1. zinc sulfide [#156]: Stillinger-Weber (force field) volume of the conventional unit cell 395.0 Å³, number of atoms in the cell 20
2. R-niobium pentoxide: r²SCAN volume of the conventional unit cell (Z = 2) 196.4 Å³, volume per atom 14.03 Å³
3. zirconium platinum ruthenium silicide Zr2PtRuSi2 [Pmn21]: r²SCAN volume of the conventional unit cell 194.4 Å³, number of atoms in the cell 12
4. L21 FeCo$_2$Ga: SOGGA volume of the conventional unit cell (16 atoms) 177.4 Å³
5. Ga$_2$Al$_2$N$_3$As [#25]: GGA-PBEsol volume of the conventional unit cell (8 atoms) 106.1 Å³, volume per atom 13.26 Å³
6. Ti11Co2NiC11 [P4/mmm]: r²SCAN volume of the conventional unit cell 258.8 Å³, number of formula units Z 1, volume per atom 10.35 Å³
7. Cs$_2$Cd$_2$SbBi [#99]: PET-OMAD-S (machine-learned potential) volume of the conventional unit cell 217.9 Å³, number of formula units Z 1
8. Ti$_6$MoWCo$_4$ [#139]: r²SCAN volume of the conventional unit cell 333.6 Å³, number of atoms in the cell 24